At the r²SCAN level, Hf8C2O (C2/m, no. 12) (remark: metallic, and in good metals electrons carry most of the heat) shows a bulk over shear modulus of 1.80, a longitudinal sound speed of 4.58 km/s, a transverse sound speed of 2.59 km/s, a mean sound speed of 2.88 km/s, a Debye temperature of 331 K and a minimum lattice thermal conductivity of 0.81 W/(m K). At the r2SCAN+rVV10 level, the (0001) surface of Bi2SiTe4 (R-3m) shows a surface energy of 0.16 J/m2. According to r2SCAN with HSE06 band edges, Li on Mg's site in Mg4ZnO5 (C2/m) (site 4i at 0.2 0 0.8) (remark: further charges may be stable) has a zero phonon line (electron capture at charge 0) of 4.30 eV, a relaxation energy (electron capture at charge 0) of 0.92 eV, a mean phonon energy (electron capture at charge 0) of 71 meV, a lower bound on the Huang Rhys factor (electron capture at charge 0) of 13.0, a classical barrier to nonradiative capture (electron capture at charge 0) of 3.10 eV and an emission peak if radiative (electron capture at charge 0) of 3.38 eV. At the DFT-LDA level, Si2CGe (Fmm2, no. 42) (uniaxially strained by -1.6% along [001]) shows a density of states within about 0.2 eV of the Fermi level of 0.054 states/eV per atom. At the r2SCAN+U level, CaMn2(PO4)2 (C2/c) shows an electrons per atom (filled shells, Mn 3d) of 5.2, a band centre from the valence band top (filled shells, Mn 3d) of -2.41 eV, an electrons per atom (filled shells, P 3p) of 1.0, a band centre from the valence band top (filled shells, P 3p) of -6.20 eV, an electrons per atom (filled shells, O 2p) of 5.1 and a band centre from the valence band top (filled shells, O 2p) of -3.98 eV. According to r²SCAN, Hf4Ni3Pt (Pmm2, no. 25) has a bulk modulus of 169 GPa. According to r²SCAN, Y2IrAgAl4 (Amm2, no. 38) has a states at the Fermi level per eV per atom of its element (Y 4d) of 0.60, a states at the Fermi level per eV per atom of its element (Ir 5d) of 0.32, a states at the Fermi level per eV per atom of its element (Ag 4d) of 0.042 and a states at the Fermi level per eV per atom of its element (Al 3p) of 0.25. At the r2SCAN+U level, MgV8(PO4)12 (P1, no. 1) shows an electron mass (at 16° from [011]) of 14 m_e, an electron mass (at 29° from the normal to the bc plane) of 28 m_e and an electron mass (at 11° from [1−11]) of 47 m_e.